Q: What does PBEsol give for PbGe₁₁ (space group P3m1, No. 156)?
A: The unit cell volume (12 atoms) is 289.7 Å³ and the volume per atom is 24.14 Å³.

Task: estimate the r2SCAN result for RbAg₂AuS₂ (space group C2/c, No. 15).
Answer: volume of the conventional unit cell (Z = 4) 681.3 Å³

Task: estimate the PBEsol result for Ta₃Nb₃CN₅ (space group P4mm, No. 99).
Answer: unit-cell volume 126.9 Å³ and number of formula units Z 1

Task: estimate the PBEsol result for Pb2Ta2O7 (space group C2/m).
Answer: cell volume 396.6 Å³ and number of atoms in the cell 22